DFT results

compound, symmetry, system, method, result
MnPdSb4, P2/m, -, DFT-r2SCAN, log moment slope with log volume 1.42; hydrostatic bulk modulus 61.9 GPa
Pu2PoO6, P-3m1, -, r2SCAN shifted to the HSE06 gap, refractive index at long wavelengths 2.40; electronic permittivity 5.76; refractive index at 589 nm 2.51; birefringence at long wavelengths 0.114; birefringence at 589 nm 0.152; Abbe number 15
V3N2, R-3c, -, DFT-r2SCAN, "electrons per atom (filled shells, V 3d) 3.7; band centre from the Fermi level (filled shells, V 3d) -2.86 eV; electrons per atom (filled shells, N 2p) 4.1; band centre from the Fermi level (filled shells, N 2p) -6.36 eV"
Fe7Co10SnGe2, I4/mmm, "double counting: fixed, bands: r2scan, kelvin: 600", "r2SCAN+DMFT at 600 K with a fixed double counting, paramagnetic", paramagnet's gap by DMFT 0.0 eV; paramagnet's largest lasting local moment along one axis by DMFT 2.54 μB; largest instantaneous local moment along one axis by DMFT 2.75 μB